At the rVV10 level, NiTe (space group R3m) shows a cell volume (hexagonal axes) of 263.3 Å³, a number of atoms in the cell of 12 and a volume per atom of 21.94 Å³.
According to r²SCAN, In2GaAlAs4 (space group Cm) has a cell volume of 407.7 Å³ and a number of formula units Z of 2.
According to WC, Ba2ScTaO6 (space group P4/mmm) has a cell volume (10 atoms) of 138.2 Å³.
According to r²SCAN, Cu2AlBSe4 (space group I-4) has a cell volume (16 atoms) of 307.2 Å³.